Calculated properties

Formula; Space group; Method; Result
ScZrCd6; P-6m2; r²SCAN; "Zr quadrupolar coupling magnitude 20.6 MHz; Zr NQR frequency ν_NQR (highest line) 6.18 MHz"
hexagonal GST-225; P-3m1; r2SCAN+rVV10; "Sb quadrupolar coupling magnitude 37.6 MHz; Sb NQR frequency ν_NQR (highest line) 11.3 MHz"
CaZnC2O6; R-3; r²SCAN; "O quadrupolar coupling magnitude 7.63 MHz; O NQR frequency ν_NQR (highest line) 2.03 MHz"
Cu2Y2Sr2O7; Ima2; r2SCAN+U; "Cu quadrupolar coupling magnitude 54.6 MHz; Cu NQR frequency ν_NQR (highest line) 27.3 MHz"
marcasite cobalt disulfide; -; r²SCAN; "S quadrupolar coupling magnitude 29.2 MHz; S NQR frequency ν_NQR (highest line) 14.7 MHz"
SrNiS2O8; R-3; r2SCAN+U; "Ni quadrupolar coupling magnitude 2.20 MHz; Ni NQR frequency ν_NQR (highest line) 1.10 MHz; EFG tensor eigenvalue V_zz for S -0.25 ×10²¹ V/m²; quadrupole asymmetry parameter for sulfur 0.00; S quadrupolar coupling magnitude 0.419 MHz; S NQR frequency ν_NQR (highest line) 0.209 MHz"
Al3Cu2Ba2; C2/m; r²SCAN; "Cu quadrupolar coupling magnitude 12.3 MHz; Cu NQR frequency ν_NQR (highest line) 6.21 MHz"
Ga4La3Ca; P4/mmm; r²SCAN; "Ga quadrupolar coupling magnitude 5.12 MHz; Ga NQR frequency ν_NQR (highest line) 2.63 MHz"